tetradymite-type Sb₂Te₂Se in R3̄m, no. 166 | HSE06 | in-plane ⟨mh*⟩ (HSE06) 0.07 m_0